First-principles data

Within mTASK, orthorhombic RbAuSeS (space group Pmc2<sub>1</sub>) is found to have a theoretical band-gap energy of 1.8 eV.